First-principles data

| compound | symmetry | functional | remark | result |
|---|---|---|---|---|
| Na2ScPaSe4 | P2/m | r2SCAN | - | magnetic moment per formula unit 0.00 μB |
| Ti3Ag2Al4 | Cmmm | r2SCAN | the magnetic order is undecided | net moment 1.00 μB per formula unit |